Crystal & Symmetry & Theory & Remark & Result \\
\hline
Tl4Pb3Te2Se3 & R-3m & r²SCAN+rVV10 & - & total spin moment per formula unit 0.00 μB \\
Hf2FePtBi2 & I-42d & DFT-r2SCAN & - & magnetic moment per formula unit 0.00 μB \\
TlCl3 & C2/m & DFT-r2SCAN & - & magnetic moment 0.00 μB/formula unit \\
double perovskite Ba2CaOsO6 & - & DFT-PBE & - & total spin moment per formula unit 1.97 μB \\
YCuW2O8 & P-1 & DFT-r2SCAN & - & total spin moment per formula unit 0.00 μB \\
Zr3Ta2Si3C & P63/mcm & DFT-r2SCAN & - & net magnetic moment 0.00 μB per formula unit \\
ZnGa6Ge2S14 & C2 & DFT-r2SCAN & - & net moment 0.00 μB/formula unit \\
WO3 & R3c & r²SCAN+D4 & - & total magnetic moment 0.00 μB/formula unit \\
Mg2Ni3Si Laves phase & - & DFT-r2SCAN & - & total magnetic moment per formula unit 0.00 μB \\
NaPbLaSn(P2S6)2 & P1 & DFT-r2SCAN & - & total magnetic moment per formula unit 0.00 μB \\
Fe7CoMnNi5 & P4mm & DFT-PBEsol & doubtful; another spin order may be lower & net magnetisation 18.47 μB per formula unit \\
Mn3AuN & P-4m2 & SCAN & - & net moment per formula unit 0.00 μB \\
AgHg2AlSe4 & I-42m & HSE06+D3 & - & magnetic moment 0.00 μB per formula unit \\
SrAlSiN3 & P21 & r²SCAN+rVV10 & - & net moment per formula unit 0.00 μB \\
In2Ge & P-3m1 & DFT-PBEsol & - & net magnetic moment 0.00 μB per formula unit \\
B1 RaSe & - & DFT-r2SCAN & - & total magnetic moment 0.00 μB per formula unit \\
Cr2Pd2Pt & I4/mmm & DFT-r2SCAN & - & magnetic moment per formula unit 0.00 μB \\
CuRuO5 & P21/c & r²SCAN+rVV10 & - & total spin moment per formula unit 0.00 μB \\
U4SbPN4 & Cmmm & rVV10 & another spin order may be lower & net moment m per formula unit 6.00 Bohr magnetons \\
Ba2YAg5S6 & C2/m & DFT-r2SCAN & - & net moment per formula unit 0.00 μB \\
Mn3MgC & Pm-3m & DFT-PBEsol & - & total magnetic moment 5.45 μB/formula unit \\
LiFe6PdN2 & P4/mmm & DFT-r2SCAN & - & total spin moment 16.71 μB/formula unit \\
Li6LaSb2As & R3m & r²SCAN+rVV10 & - & magnetic moment 0.00 μB per formula unit \\
LaNiNb2O7Cl & P4/mmm & MS-PBEl & doubtful: the run may have ended in a false, metastable or unconverged electronic or spin state & magnetic moment 0.00 μB/formula unit \\